Formula; Symmetry; Method; Result
tetragonal PdPt4InGe; P4/mmm; r2SCAN; "quadrupole coupling size (In) 35.6 MHz; highest NQR line (In) 5.93 MHz; field gradient's asymmetry (Ge) 0.00"
triclinic C20H13BrO2S; P-1; r²SCAN+rVV10; "quadrupole coupling size (Br) 550 MHz; highest NQR line (Br) 275 MHz"
TlBaO2Br; Cmcm; r2SCAN; "quadrupole coupling size (O) 10.5 MHz; highest NQR line (O) 3.16 MHz"